{"formula": "ZrGeTe", "sg": "P4/nmm", "xc": "r2SCAN meta-GGA", "electrons per atom (filled shells, Zr 4d)": 3.0, "band centre from the Fermi level (filled shells, Zr 4d) [eV]": -2.62, "electrons per atom (filled shells, Ge 4s)": 1.4, "band centre from the Fermi level (filled shells, Ge 4s) [eV]": -8.69, "electrons per atom (filled shells, Ge 4p)": 2.8, "electrons per atom (filled shells, Te 5s)": 1.8}
{"formula": "K2InPuF8", "sg": "I-4m2", "xc": "r2SCAN meta-GGA", "energy above hull [meV/atom]": 68, "cohesive energy [eV/atom]": 4.52, "density [g/cm³]": 5.38, "formation energy with spin-orbit coupling [eV/atom]": -3.306}
{"formula": "Pr4O4(PO4)Cl", "sg": "Pmn21", "xc": "r2SCAN meta-GGA", "remark": "signs depend on the cell's orientation", "ions' part of the Pockels coefficient (r42) [pm/V]": 1.59, "ions' part of the Pockels coefficient (r13) [pm/V]": -0.66, "ions' part of the Pockels coefficient (r33) [pm/V]": 0.72, "ions' part of the Pockels coefficient (r51) [pm/V]": -0.46, "ions' part of the Pockels coefficient (r23) [pm/V]": 0.61}
{"formula": "HfNb3O6(21-34)", "sg": "R-3", "case": "HfNb3O6-terminated, with HfNb3O6 beneath, from the bulk band edges", "xc": "r2SCAN meta-GGA", "surface electron affinity [eV]": 2.83}
{"formula": "half-Heusler TiIrAs", "sg": "F-43m", "case": "electron carriers", "xc": "HSE06 + spin-orbit coupling", "Seebeck coefficient at 900 K (doping 1e+18 per cm³) [μV/K]": -681, "Seebeck coefficient at 900 K (doping 1e+19 per cm³) [μV/K]": -487, "Seebeck coefficient at 900 K (doping 1e+20 per cm³) [μV/K]": -318, "Seebeck coefficient at 900 K (doping 1e+21 per cm³) [μV/K]": -190}
{"formula": "Hf3Se4Te2", "sg": "P3m1", "case": "neutral Se-site vacancy (site 1 of 4), 36-atom host supercell", "xc": "r2SCAN+D3(BJ)", "density of states within about 0.4 eV of the Fermi level [states/eV per atom]": 0.268}
{"formula": "Mg5Ag2", "sg": "C2/c", "xc": "r2SCAN meta-GGA", "colour CIELAB (L*)": 93, "colour CIELAB (a*)": 0.00, "colour CIELAB (b*)": 0.00, "colour CIELAB (C*)": 1}
{"formula": "film of tetragonal SrGa4(103) on orthorhombic AlInN2(110) [wurtzite (10-10)]", "xc": "r2SCAN+rVV10", "shortest distance across [Å]": 1.97, "interface dipole [eV]": 0.15}
{"formula": "SiO2-SrO-Al2O3 glass (molar ratio 88.2:9.2:2.6)", "xc": "a learned potential", "density [g/cm³]": 2.427, "number density [atoms/nm³]": 66.373, "mean coordination of the cations": 4.228}
{"formula": "RbK2GdV2O8", "sg": "P-3m1", "xc": "r2SCAN meta-GGA", "field gradient Vzz (Rb) [×10²¹ V/m²]": -3.18, "field gradient's asymmetry (Rb)": 0.00, "quadrupole coupling size (Rb) [MHz]": 10.3, "highest NQR line (Rb) [MHz]": 5.13, "field gradient Vzz (K) [×10²¹ V/m²]": -0.69, "field gradient's asymmetry (K)": 0.00}
{"formula": "SbTe2", "sg": "C2/m", "xc": "r2SCAN+rVV10", "formation energy [eV/atom]": -0.08}
{"formula": "Ba2HgB2S6", "sg": "C2/m", "xc": "r2SCAN meta-GGA", "hole mass (along b) [m_e]": 0.26, "hole mass (normal to the ab plane) [m_e]": 1.7, "hole mass (along a) [m_e]": 11}
{"formula": "Ti4SnC2P", "sg": "P-6m2", "xc": "r2SCAN meta-GGA", "mean interband ε2 from 800 to 2500 nm": 31}
{"formula": "langasite-type Ca3Al3NbSi2O14", "case": "O-site vacancy, 2d position, fractional coordinates 1/3, 2/3, 0.78", "xc": "r2SCAN with HSE06 band edges", "remark": "further charges may be stable", "zero phonon line (hole capture at charge 0) [eV]": 3.42, "relaxation energy (hole capture at charge 0) [eV]": 1.59, "mean phonon energy (hole capture at charge 0) [meV]": 67, "lower bound on the Huang Rhys factor (hole capture at charge 0)": 23.6, "classical barrier to nonradiative capture (hole capture at charge 0) [eV]": 0.53, "emission peak if radiative (hole capture at charge 0) [eV]": 1.83}
{"formula": "C28H22Cl2CuN6O2S2", "sg": "P-1", "xc": "r2SCAN+rVV10", "mean Bader basin volume (Cu) [Å³]": 12.9, "mean Bader basin volume (C) [Å³]": 9.7, "mean Bader basin volume (O) [Å³]": 16.1, "mean Bader basin volume (N) [Å³]": 12.8, "mean Bader basin volume (H) [Å³]": 6.4, "mean Bader basin volume (S) [Å³]": 20.5}
{"formula": "blue gold (AuIn2)", "case": "sheared by +3.6% between the [001] and [110] axes", "xc": "DFT (PBEsol)", "remark": "doubtful: the k-mesh, or the interpolation on it, may be too coarse", "density of states within about 0.2 eV of the Fermi level [states/eV per atom]": 0.347, "mean Fermi velocity [10⁵ m/s]": 11.27}